Calculated properties

Formula, Functional, Remark, Electron barrier [eV], Hole barrier [eV]
Fm-3m ScSb(100) on P63mc InN(11-20), r2SCAN+rVV10 with HSE06 band edges, this method failed a lab check: a barrier's change between two metals on one substrate, -0.93, 1.61
Fm-3m Cu(111) on C2/c Y2SiO5(20-1), r2SCAN+rVV10 with HSE06 band edges, this method failed a lab check: a barrier's change between two metals on one substrate, 2.58, 3.98
TiAl3(101) (I4/mmm)/LiNbO2(0001) (P6_3/mmc) stack, r2SCAN+rVV10 with HSE06 band edges, this method failed a lab check: a barrier's change between two metals on one substrate, 2.18, 0.183
Pm-3m RuAl(110) on P42/mnm GeO2(100), r2SCAN+rVV10 with HSE06 band edges, this method failed a lab check: a barrier's change between two metals on one substrate, -0.0890, 3.84
P-3m1 PtSe2(0001) on Fm-3m NaH(100), r2SCAN+rVV10 with HSE06 band edges, this method failed a lab check: a barrier's change between two metals on one substrate, 4.13, 0.762
YMg(110) (Pm-3m)/ZnS(110) (F-43m) stack, r2SCAN+rVV10 with HSE06 band edges, this method failed a lab check: a barrier's change between two metals on one substrate, 0.792, 2.61
ScCu contact to SiGe(110), r2SCAN with HSE06 band edges, this method failed its lab check, 0.51, 0.53
V3Sn(100) (Pm-3n)/LiOH(001) (P4/nmm) stack, r2SCAN+rVV10 with HSE06 band edges, this method failed a lab check: a barrier's change between two metals on one substrate, 1.19, 5.00